Zn2Sr2Sb2O (P6_3/mmc) by r2SCAN shifted to the HSE06 gap => refractive index at long wavelengths 3.03, electronic permittivity 9.21, refractive index at 589 nm 3.62, birefringence at long wavelengths 0.545, birefringence at 589 nm 0.931, onset of direct absorption at 1 per μm 1.77 eV
AlZnON (Pmc2_1) by r2SCAN shifted to the HSE06 gap => refractive index at long wavelengths 1.97, electronic permittivity 3.87, refractive index at 589 nm 2.01, birefringence at long wavelengths 0.056, birefringence at 589 nm 0.065, Abbe number 30
Ba2ErPuO6 (barium erbium plutonium oxide) (C2/m) by r2SCAN shifted to the HSE06 gap => refractive index at long wavelengths 2.01, electronic permittivity 4.04, refractive index at 589 nm 2.05, birefringence at long wavelengths 0.016, birefringence at 589 nm 0.017, Abbe number 33
TlH3S (Pmc2_1) by r2SCAN+rVV10 shifted to the HSE06 gap => refractive index at long wavelengths 2.10, electronic permittivity 4.42, refractive index at 589 nm 2.25, birefringence at long wavelengths 0.183, birefringence at 589 nm 0.247, Abbe number 9.4
Rb2BaNpO5 (rubidium barium neptunium oxide) (Immm) by r2SCAN shifted to the HSE06 gap => refractive index at long wavelengths 1.84, electronic permittivity 3.40, refractive index at 589 nm 1.88, birefringence at long wavelengths 0.055, birefringence at 589 nm 0.057, Abbe number 35
GdMo5O8 (gadolinium molybdenum oxide) (P2_1/c) by r2SCAN+U shifted to the HSE06 gap => refractive index at long wavelengths 2.79, electronic permittivity 7.78, refractive index at 589 nm 3.16, birefringence at long wavelengths 0.065, birefringence at 589 nm 0.252, onset of direct absorption at 1 per μm 1.52 eV
C4H4Br2CuN8O6 (P2_1/c) by r2SCAN+rVV10 shifted to the HSE06 gap => refractive index at long wavelengths 1.80, electronic permittivity 3.24, refractive index at 589 nm 1.84, birefringence at long wavelengths 0.175, birefringence at 589 nm 0.185, Abbe number 31
Pb3TeO4I2 (Amm2) by r2SCAN shifted to the HSE06 gap with spin–orbit coupling => refractive index at long wavelengths 2.51, electronic permittivity 6.29, refractive index at 589 nm 2.73, birefringence at long wavelengths 0.152, birefringence at 589 nm 0.214, onset of direct absorption at 1 per μm 2.46 eV